Computed values

formula & space group & method & result \\
\hline
AgNi2Sn & Fm-3m, No. 225 & PET-OMAD-S (machine-learned potential) & cell volume V (Z = 4) 224.7 Å³ \\
B2 AlIr & Pm-3m, No. 221 & DFT-PBEsol & cell volume V (2 atoms) 26.75 Å³ \\
SnGe & R-3m & DFT (r2SCAN) & unit cell volume (hexagonal axes) 346.4 Å³; number of formula units Z 6; volume per atom 28.87 Å³ \\
Br4Li2Mg & Cmmm, No. 65 & rVV10 & cell volume V 329.2 Å³; number of atoms in the cell 14 \\